Simulation summary

When Cr3FeCo4 (I4/mmm) is calculated with DFT (r2SCAN), the net moment is 0.0 μB/atom.